Computed values

Task: estimate the DFT (PBEsol) result for Na2O (space group Fm-3m) (at 10 GPa).
Answer: lowest zone-centre optic mode frequency (negative when imaginary) 286.1 cm^-1, lattice thermal conductivity (κxx + κyy + κzz)/3 at 300 K 20.98 W m-1 K-1 and average lattice thermal conductivity of the isotopically pure crystal at 300 K 20.98 W m-1 K-1